Calculated properties

[HSE06] BaCe(PO4)2 in C2/m: calculated direct gap Eg^dir = 3.32 eV, calculated band gap including spin-orbit coupling = 3.20 eV
[r2SCAN] Fe2Cr3O12 in P21/c: maximum on-site magnetic moment = 3.83 Bohr magnetons, magnetization = 0.00 T, energy gain of the FM state over the most stable alternative spin configuration = -18 meV per magnetic atom
[PBEsol] ordered Cs₀.₅K₀.₅Li₂As₀.₅P₀.₅ in Pmm2: frequency of the lowest Γ-point optical mode (negative values denote imaginary frequencies) = 49.86 cm^-1
[r2SCAN] La₃MgPt₈ in R3m: bare Drude plasma energy = 3.04 eV, unscreened plasma energy (minimum over polarisation directions) = 2.90 eV, lowest-energy plasmon = 12.24 eV, absorptance averaged over the solar spectrum in the opaque limit = 42 %, fraction of daylight transmitted by a 10-nm-thick film = 21 %, energy width ΔE of the hyperbolic window = 0.00 eV
[LDA] calcium iridate (CaIrO₃) in Pnma, (001) face, thickness t = 10.5 Å (remark: doubtful: it includes the strain energy of another functional's geometry): surface energy per unit area = 2.0 J m⁻²
[AM05] MgTiRuIr in Imm2: average DOS within approximately ±0.4 eV of the Fermi level = 0.686 states/eV per atom
[LDA] hafnium trisulphide (HfS₃) in P2₁/m, +1.5% uniaxial deformation along [100]: E_strained − E_unstrained = 1.641 meV atom⁻¹, uniaxial stress σ (positive in tension) = 1.808 GPa
[r2SCAN] triclinic copper(II) tungstate in P1̄: single-axis rms displacement u_rms (Cu, 298 K) = 0.086 Å, single-axis rms displacement u_rms (W, 298 K) = 0.066 Å, single-axis rms displacement u_rms (O, 298 K) = 0.084 Å
[r2SCAN] Y₂Co₇B₃ in P6/mmm: energy above the convex hull = 44 meV atom⁻¹, cohesive energy per atom = 5.30 eV atom⁻¹, density ρ = 7.48 g/cm3
[r²SCAN with spin–orbit coupling] SrMgZnF6 in P-31c, electrons: maximum S²σ/τ at 300 K = 3.0 ×10¹⁰ W/(m K² s), maximum S²σ/τ at 900 K = 17 ×10¹⁰ W/(m K² s)
[r2SCAN] rubidium beryllium fluoroborate (RbBe₂(BO₃)F₂) in R32: per-atom electron population of the occupied Rb(4p) states = 6.0, occupied Rb 4p band center relative to the valence band maximum = -7.27 eV, per-atom electron population of the occupied B(2p) states = 1.1, occupied B 2p band center relative to the valence band maximum = -3.98 eV, per-atom electron population of the occupied O(2p) states = 5.0, occupied O 2p band center relative to the valence band maximum = -2.60 eV
[r2SCAN] orthorhombic ruthenium diboride, (010) face, outermost layer B, subsurface B: work function = 4.7 eV
[r²SCAN+rVV10] AuSn₄ (001)/Bi₂Te₃ (0001) interface (remark: this method failed a lab check: work of separation): work of separation = 0.38 J m⁻²
[MACE-MPA-0 (machine-learned potential)] IrTl₂AsO₈ in Cmmm: V/N = 13 A^3/atom
[r2SCAN] potassium molybdate(VI) (K₂MoO₄) in C2/m: conduction-band Fröhlich electron–phonon coupling constant = 9.65, hole Fröhlich parameter αh = 10.1, mean LO phonon frequency ωLO = 31 meV
[r2SCAN] Ba2Fe2Ge2N in C2/m: rigidity modulus = 30.4 GPa, E = 75.4 GPa, Poisson's coefficient ν = 0.24, density ρ = 5.78 g/cm3, B = 47.3 GPa, universal elastic anisotropy index = 0.85